DFT results

With DFT (r2SCAN), we obtain for BaPdGe2 (Pmmn) a mean Bader basin volume (Ba) of 28.6 Å³, a mean Bader basin volume (Pd) of 22.6 Å³ and a mean Bader basin volume (Ge) of 22.9 Å³. Calculations on LaMgGe2 (I4_1/amd) with DFT (r2SCAN) yield a mean Bader basin volume (La) of 24.1 Å³, a mean Bader basin volume (Mg) of 9.3 Å³ and a mean Bader basin volume (Ge) of 29.1 Å³. With r²SCAN+rVV10, we obtain for (C2H6OS)(CH2Cl2) (P-1) a mean Bader basin volume (C) of 10.1 Å³, a mean Bader basin volume (H) of 5.9 Å³, a mean Bader basin volume (O) of 16.6 Å³, a mean Bader basin volume (S) of 15.5 Å³ and a mean Bader basin volume (Cl) of 30.7 Å³. With r²SCAN+rVV10, we obtain for C12H14Br2N2O4Zn (P-1) a mean Bader basin volume (N) of 9.8 Å³, a mean Bader basin volume (H) of 5.9 Å³, a mean Bader basin volume (Zn) of 12.2 Å³, a mean Bader basin volume (C) of 9.8 Å³, a mean Bader basin volume (O) of 14.6 Å³ and a mean Bader basin volume (Br) of 40.1 Å³.